compound, space group, system, functional, average 400–700 nm optical absorption per particle volume for a small spherical nanoparticle in water [μm² per μm³], average 700–1350 nm optical absorption per particle volume for a small spherical nanoparticle in water [μm² per μm³], mean imaginary relative permittivity ε″ due to interband transitions in the 800–2500 nm range
Ta6Nb5Rh, Immm, "wavelength: 633, thickness: 10", GGA-PBEsol, 12.8, 3.5, 46.5